Simulation summary

| Formula | Space group | Case | measured | Theory | Result |
|---|---|---|---|---|---|
| α-HgI<sub>2</sub> | P4<sub>2</sub>/nmc | - | - | r2SCAN+rVV10 | per-axis rms displacement of Hg atoms from equilibrium at 0 K 0.050 Å; per-axis rms displacement of I atoms from equilibrium at 0 K 0.053 Å |
| TaSbO<sub>4</sub> | P-1 | - | TaSbO4 (stibiotantalite, Pna21): density 7.53 g/cm³ | r2SCAN meta-GGA | density 7.33 g/cm3; energy relative to competing phases 46 meV atom⁻¹; cohesive energy of the solid 5.99 eV per atom |
| Zr2NiRuBi2 | I-42d | at 300 K | - | r2SCAN meta-GGA | κ<sub>L</sub> ∥ a (within one 100 nm grain) 5.8 W m-1 K-1; lattice contribution to the thermal conductivity along b within one grain of size 100 nm 5.8 W m-1 K-1; c-axis lattice thermal conductivity of a single 100 nm grain 5.3 W m-1 K-1 |
| ordered Hg<sub>0.5</sub>Zn<sub>0.5</sub>Te | I-42d | under 4.5 GPa pressure | - | HSE06 hybrid DFT | lowest zone-centre optic mode frequency (negative when imaginary) 22.46 1/cm |